* trigonal LiBiSe2 (space group P3m1, #156): r2SCAN+rVV10 unit cell volume (4 atoms) 104.5 Å³
* orthorhombic Pb5Ge2Sn3 (space group Imm2, #44): PET-MAD-S 1.6 (machine-learned potential) unit cell volume 716.0 Å³, number of atoms in the cell 20
* MgCd2HgSe4 (space group Cm): AM05 unit cell volume 460.9 Å³, number of atoms in the cell 16
* Hf2NiSi (space group Amm2): r2SCAN meta-GGA unit cell volume 134.2 Å³, number of formula units Z 2
* CoNi3Al8 (space group Pm-3m): DFT (PBEsol) unit cell volume 178.0 Å³, number of formula units Z 1, volume per atom 14.84 Å³
* zinc telluride: SevenNet-0 (machine-learned potential) unit cell volume 236.5 Å³, number of formula units Z 4
* rhombohedral Zn2Mn3O8 (space group R-3m, #166): r2SCAN+U unit cell volume (hexagonal axes) 406.0 Å³, number of formula units Z 3, volume per atom 10.41 Å³
* RuPd3Si4 (space group Pm): r2SCAN meta-GGA unit cell volume 114.7 Å³, number of formula units Z 1, volume per atom 14.34 Å³